Simulation summary

PET-OMAD-S+D3(BJ) (machine-learned potential) run on C4H8N10O8 [P-1] finished: cell volume V = 291.2 Å³, number of atoms in the cell = 30, volume per atom = 9.706 Å³
B3LYP run on RhSi [P2_1/c] finished: unit cell volume = 110.2 Å³, number of formula units Z = 4, volume per atom = 13.78 Å³
r²SCAN run on BiGaNi2O6 [R3] finished: cell volume V (hexagonal axes, 30 atoms) = 318.0 Å³, volume per atom = 10.60 Å³
LDA run on Nb4Rh4Bi3Sb [P-43m] (remark: doubtful) finished: cell volume = 240.7 Å³, number of formula units Z = 1